Calculated properties

Q: What does r²SCAN give for Rb4Nb2Si8O23 in P-1?
A: The electric field gradient V_zz at Nb is -7.08 ×10²¹ V/m², the EFG asymmetry parameter η at the Nb site is 0.08, the Nb NQCC (absolute value) is 54.8 MHz and the position of the highest-frequency peak in the niobium NQR spectrum is 9.13 MHz.

Q: What does r²SCAN give for tetragonal ScMgMo in P4/nmm, no. 129?
A: The electric field gradient V_zz at Sc is 0.83 ×10²¹ V/m², the EFG asymmetry parameter η at the Sc site is 0.00, the Sc NQCC (absolute value) is 4.44 MHz, the position of the highest-frequency peak in the scandium NQR spectrum is 0.951 MHz, the electric field gradient V_zz at Mg is -0.01 ×10²¹ V/m² and the electric field gradient V_zz at Mo is 5.61 ×10²¹ V/m².

Q: What does r²SCAN give for monoclinic Ca3Zn4Sn2 in C2/m, no. 12?
A: The electric field gradient V_zz at Sn is 4.03 ×10²¹ V/m² and the EFG asymmetry parameter η at the Sn site is 0.25.

Q: What does r²SCAN give for Sc8SiSe4S3 in R-3m?
A: The electric field gradient V_zz at Si is 0.06 ×10²¹ V/m², the EFG asymmetry parameter η at the Si site is 0.00, the electric field gradient V_zz at S is 0.65 ×10²¹ V/m², the EFG asymmetry parameter η at the S site is 0.35, the S NQCC (absolute value) is 1.09 MHz and the position of the highest-frequency peak in the sulfur NQR spectrum is 0.555 MHz.

Task: estimate the r²SCAN result for hexagonal KCr3Te3 in P63/m, no. 176.
Answer: electric field gradient V_zz at K 0.42 ×10²¹ V/m², EFG asymmetry parameter η at the K site 0.00, K NQCC (absolute value) 0.607 MHz, position of the highest-frequency peak in the potassium NQR spectrum 0.303 MHz, electric field gradient V_zz at Cr 2.63 ×10²¹ V/m² and EFG asymmetry parameter η at the Cr site 0.81

Task: estimate the r²SCAN result for BaMg6Ge2 in P4/mmm.
Answer: electric field gradient V_zz at Ba 4.14 ×10²¹ V/m², EFG asymmetry parameter η at the Ba site 0.00, Ba NQCC (absolute value) 23.6 MHz, position of the highest-frequency peak in the barium NQR spectrum 11.8 MHz, electric field gradient V_zz at Ge 12.9 ×10²¹ V/m² and EFG asymmetry parameter η at the Ge site 0.00

Task: estimate the r2SCAN+rVV10 result for KBaAsS4 in P21/m.
Answer: electric field gradient V_zz at K 0.91 ×10²¹ V/m², EFG asymmetry parameter η at the K site 0.90, K NQCC (absolute value) 1.32 MHz, position of the highest-frequency peak in the potassium NQR spectrum 0.745 MHz, electric field gradient V_zz at Ba -7.16 ×10²¹ V/m² and EFG asymmetry parameter η at the Ba site 0.09

Task: estimate the r²SCAN result for rhombohedral Sr3Ag2Ga7 in R-3m, no. 166.
Answer: electric field gradient V_zz at Ag -4.20 ×10²¹ V/m² and EFG asymmetry parameter η at the Ag site 0.00

Task: estimate the r2SCAN+rVV10 result for rhombohedral Mg2CdBr6·12H2O in R-3, no. 148.
Answer: electric field gradient V_zz at Br 10.9 ×10²¹ V/m², EFG asymmetry parameter η at the Br site 0.40, Br NQCC (absolute value) 81.4 MHz and position of the highest-frequency peak in the bromine NQR spectrum 41.8 MHz

Task: estimate the r²SCAN result for hexagonal Mg3Rh3CuGa2 in P-62m, no. 189.
Answer: electric field gradient V_zz at Mg 0.60 ×10²¹ V/m², EFG asymmetry parameter η at the Mg site 0.03, Mg NQCC (absolute value) 2.89 MHz, position of the highest-frequency peak in the magnesium NQR spectrum 0.866 MHz, electric field gradient V_zz at Rh -6.47 ×10²¹ V/m² and EFG asymmetry parameter η at the Rh site 0.68

Task: estimate the r2SCAN+rVV10 result for monoclinic Ba8IrF2 in C2/m, no. 12.
Answer: electric field gradient V_zz at F 0.35 ×10²¹ V/m² and EFG asymmetry parameter η at the F site 0.01

Task: estimate the r²SCAN result for monoclinic La8CuSn2 in C2/m, no. 12.
Answer: electric field gradient V_zz at Cu -0.59 ×10²¹ V/m², EFG asymmetry parameter η at the Cu site 0.01, Cu NQCC (absolute value) 3.13 MHz, position of the highest-frequency peak in the copper NQR spectrum 1.57 MHz, electric field gradient V_zz at Sn 5.60 ×10²¹ V/m² and EFG asymmetry parameter η at the Sn site 0.79